DFT results

HSE06 gives ZnNiPtO4 in Imma an electronic permittivity of 4.96, a refractive index of 2.23, a birefringence of 0.304, a reflectance below the gap of 0.145 and an electronic polarisability of 10.4 Å³ per formula unit.